Simulation summary

Task: estimate the r2SCAN+rVV10 result for K3NaS2 (Ibam).
Answer: volume 28.9 Å³ per atom

Q: What does r2SCAN+U give for VAlMg₃₀O₃₂ (#123)?
A: The quadrupole coupling size (V) is 1.34 MHz and the highest NQR line (V) is 0.286 MHz.

Task: estimate the r2SCAN+U result for CuMn₂P₃O₁₂ (#2).
Answer: mean Bader basin volume (Cu) 10.9 Å³, mean Bader basin volume (Mn) 7.3 Å³, mean Bader basin volume (P) 2.8 Å³ and mean Bader basin volume (O) 14.5 Å³

Q: What does r2SCAN+rVV10 give for In₄MgAgSe₈ (#160)?
A: The reflectance (450 nm) is 25 %, the reflectance (550 nm) is 23 %, the reflectance (633 nm) is 22 % and the reflectance (650 nm) is 22 %.